First-principles data

[r2SCAN] Rb2Hg7 [P-3m1]: Fermi-level DOS projected onto Hg 5d orbitals (per eV per Hg atom) = 0.003
[r2SCAN] Cs2RbFe(CN)6 [P21/c]: spin splitting between the valence band edges = 0.60 eV, opposite-spin conduction band edge above the CBM = 3.21 eV